Computed values

Sn2PbSi5 (space group Cm) was studied in vdW-DF3-opt2, where its energy of formation equals 0.21 eV/atom. CaNiRuO6 (space group C2) was studied in r²SCAN+U, where its density equals 4.58 g/cm³. Within r²SCAN+U and HSE06, NiScAlO4 (space group Imma) is found to have an electronic permittivity of 3.73, an ionic permittivity of 6.96, a refractive index of 1.93, a birefringence of 0.032, a reflectance below the gap of 0.101 and an electronic polarisability of 8.30 Å³ per formula unit. Within r²SCAN+SOC, holes in the valence band of marcasite-type RuSb$_{2}$ (remark: The undoped crystal's own electrons and holes change the coefficient by 10 μV/K or more up to 10¹⁸ per cm³ at 300 K, up to 10²⁰ at 600 K and up to 10²⁰ at 900 K, and the second set's often at heavier doping and lower temperature too. Those values hang on the gap, and on giving electrons and holes the same relaxation time. HSE06 gives these bands a gap of 0.52 eV) is found to have a Seebeck coefficient at 300 K (doping 1e+18 per cm³) of 261 μV/K, a Seebeck coefficient at 300 K (doping 1e+19 per cm³) of 271 μV/K, a Seebeck coefficient at 300 K (doping 1e+20 per cm³) of 137 μV/K and a Seebeck coefficient at 300 K (doping 1e+21 per cm³) of 71 μV/K.